Q: What does PBE force theorem, mean field give for Mn2Co5Sb in #141 (transition: Curie)?
A: The mean-field Curie temperature from the magnetic force theorem is 1401 K.